r²SCAN+rVV10 gives KNi2GeO6 (space group Cmcm) a unit cell volume (40 atoms) of 528.0 Å³.
mBEEF predicts that orthorhombic CdHg3Se2S2 (space group Cmm2, #35) has a unit cell volume of 445.0 Å³ and a number of formula units Z of 2.
DFT-HSE06 gives trigonal LaAuZnBi2 intermetallic (space group P3m1, #156) a unit cell volume of 149.6 Å³ and a number of formula units Z of 1.
DFT-r2SCAN gives La2MgSnN (space group P4/mmm) a volume of the unit cell of 119.2 Å³ and a number of atoms in the cell of 5.
DFT-PBE gives rhombohedral indium aluminum phosphide In4AlP5 (space group R3m, #160) a conventional cell volume (hexagonal axes, 30 atoms) of 757.5 Å³.
r²SCAN+rVV10 gives orthorhombic gallium aluminum arsenide GaAl2As3 (space group Imm2, #44) a unit-cell volume of 272.1 Å³ and a number of formula units Z of 2.
DFT-r2SCAN predicts that LiSr2Mg2N3 (space group P3m1) has a volume of the unit cell (Z = 1) of 114.6 Å³.
r²SCAN+rVV10 gives NiAs-type titanium arsenide a unit cell volume of 69.84 Å³ and a number of atoms in the cell of 4.
DFT-r2SCAN predicts that Li3RuO4 (space group P2/c) has a unit-cell volume of 141.9 Å³, a number of formula units Z of 2 and a volume per atom of 8.870 Å³.
HSE06+D3 gives orthorhombic O (oxygen) (space group Cmme, #67) a volume of the conventional unit cell (8 atoms) of 101.7 Å³.
DFT-r2SCAN gives monoclinic RuPdGeSi (space group P21, #4) a cell volume V of 111.7 Å³ and a number of formula units Z of 2.
DFT-PBEsol predicts that trigonal cadmium tin selenide Cd2SnSe3 (space group P-3m1, #164) has a volume of the unit cell of 142.0 Å³ and a number of atoms in the cell of 6.